{"compound": "monoclinic As₂CdCu₂MnO₈", "space_group": "C2/m", "method": "r2SCAN+U", "unit cell volume [Å³]": 339.1, "number of atoms in the cell": 28}
{"compound": "rhombohedral AsCa₂", "space_group": "R-3m", "method": "rev-vdW-DF2", "cell volume (hexagonal axes) [Å³]": 316.5, "number of atoms in the cell": 9}
{"compound": "tetragonal AgAu₅In₂", "space_group": "I4/mmm", "method": "GGA-PBEsol", "unit cell volume [Å³]": 286.5, "number of formula units Z": 2}
{"compound": "orthorhombic B₄MoNbW₂", "space_group": "Amm2", "method": "r²SCAN", "cell volume V [Å³]": 169.1, "number of atoms in the cell": 16}
{"compound": "trigonal Si₅Sn", "space_group": "P31m", "method": "r²SCAN", "volume of the conventional unit cell (Z = 2) [Å³]": 266.7}
{"compound": "HoPO4", "space_group": "I41/amd", "method": "AM05", "unit cell volume [Å³]": 282.5, "number of formula units Z": 4, "volume per atom [Å³]": 11.77}
{"compound": "monoclinic Ag₂CdSe₂SiTe₂", "space_group": "Cm", "method": "GGA-PBEsol", "unit cell volume [Å³]": 884.0, "number of atoms in the cell": 32}
{"compound": "hexagonal copper aluminum dioxide", "space_group": "P6₃/mmc", "method": "r2SCAN+U", "cell volume V [Å³]": 158.9, "number of atoms in the cell": 16}
{"compound": "Sc2Ge2O7", "space_group": "Fd-3m", "method": "r²SCAN", "unit cell volume [Å³]": 887.0, "number of atoms in the cell": 88}
{"compound": "cubic Lu₂Nb₂O₇", "space_group": "Fd-3m", "method": "GGA-PBEsol", "unit-cell volume (Z = 8) [Å³]": 1040, "volume per atom [Å³]": 11.81}
{"compound": "orthorhombic F₄N₂O₃Ti₃", "space_group": "Amm2", "method": "r²SCAN", "cell volume V [Å³]": 337.7, "number of atoms in the cell": 24, "volume per atom [Å³]": 14.07}
{"compound": "tetragonal Al₅In", "space_group": "P4/mmm", "method": "optB88-vdW", "unit cell volume (6 atoms) [Å³]": 111.8, "volume per atom [Å³]": 18.63}
{"compound": "HAlSO5", "space_group": "C2/c", "method": "MACE-MPA-0 (machine-learned potential)", "cell volume V [Å³]": 325.5, "number of formula units Z": 4, "volume per atom [Å³]": 10.17}
{"compound": "rocksalt magnesium telluride", "method": "r²SCAN", "unit cell volume [Å³]": 210.0, "number of atoms in the cell": 8, "volume per atom [Å³]": 26.25}
{"compound": "triclinic GdIn₁₃Se₂₀Te", "space_group": "P1", "method": "r2SCAN+rVV10", "cell volume [Å³]": 949.2, "number of formula units Z": 1, "volume per atom [Å³]": 27.12}
{"compound": "TiO2", "space_group": "P3221", "method": "PET-OMat-S+D3(BJ) (machine-learned potential)", "conventional cell volume [Å³]": 179.3, "number of atoms in the cell": 9}